amorphous As30Se39Te31 was studied in r2SCAN with HSE06's shift (remark: a learned potential made the glass; this method failed a lab check: Tauc gap, between like materials), where its calculated Tauc bandgap Eg equals 1.011 eV. Within r2SCAN + SOC, orthorhombic Ca2BiO2(AsO4) in No. 36 is found to have a spin-splitting energy ΔE (VB) of 0.00 meV and a magnitude of the conduction-band spin splitting of 79 meV.